Computed values

monoclinic beryllium diphosphide (BeP2) (C2/c) by HSE06 hybrid DFT -> calculated minimum direct band gap 1.65 eV
monoclinic Ga2SbOCl7 (P21/m) by HSE06 hybrid DFT -> calculated minimum direct band gap 5.04 eV, calculated E_g^SOC 4.92 eV, calculated spin-orbit-corrected direct band-gap energy 4.96 eV
monoclinic Ag3PS3 (C2/c) by HSE06 hybrid DFT -> calculated minimum direct band gap 2.67 eV, calculated E_g^SOC 2.48 eV
monoclinic SrBi2Mo4O16 (C2/c) by HSE06 hybrid DFT -> calculated minimum direct band gap 3.95 eV, calculated E_g^SOC 3.67 eV, calculated spin-orbit-corrected direct band-gap energy 3.67 eV
monoclinic CuPdF5 (C2/c) by HSE06 hybrid DFT -> calculated minimum direct band gap 1.52 eV
SnSe (I4/m) by HSE06 hybrid DFT -> calculated minimum direct band gap 1.71 eV, calculated E_g^SOC 1.29 eV, calculated spin-orbit-corrected direct band-gap energy 1.57 eV; vs experiment: SnSe (Pnma): smallest direct gap = 1.3 eV (bulk), band gap = 0.9 eV (approximate)
Ca2AlF7 (Pnma) by HSE06 hybrid DFT -> calculated minimum direct band gap 9.60 eV, calculated E_g^SOC 9.60 eV
monoclinic K2Hg2(SO3)Cl4 (P21/m) by HSE06 hybrid DFT -> calculated minimum direct band gap 3.92 eV, calculated E_g^SOC 3.49 eV, calculated spin-orbit-corrected direct band-gap energy 3.93 eV
monoclinic zinc tungstate, on the r2SCAN structure by GLLB-SC -> calculated minimum direct band gap 4.91 eV
monoclinic K3Na2TlF6 (C2/m) by HSE06 hybrid DFT -> calculated minimum direct band gap 4.91 eV, calculated E_g^SOC 4.66 eV, calculated spin-orbit-corrected direct band-gap energy 4.66 eV
orthorhombic CaCd(AsO4)(OH) (P212121) by HSE06 hybrid DFT -> calculated minimum direct band gap 4.41 eV
triclinic KTcH2F8 (P-1) by r2SCAN+rVV10 -> calculated minimum direct band gap 0.74 eV
sphalerite-type cadmium telluride by HSE06 hybrid DFT -> calculated minimum direct band gap 1.49 eV, density 5.61 g/cm^3, ΔE vs. competing phases -357 meV atom⁻¹; vs experiment: band gap = 1.4 eV (p-type electrode), density = 5.9 g/cm³ (298 K)
rhombohedral beryllium phosphate (Be3(PO4)2) (R3) by HSE06 hybrid DFT -> calculated minimum direct band gap 8.16 eV
orthorhombic potassium zinc chloride (K2ZnCl4) (Pnma) by HSE06 hybrid DFT -> calculated minimum direct band gap 5.96 eV, calculated E_g^SOC 5.96 eV
monoclinic Sr3Mg2As4 (C2/m) by HSE06 hybrid DFT -> calculated minimum direct band gap 0.09 eV, calculated E_g^SOC 0.00 eV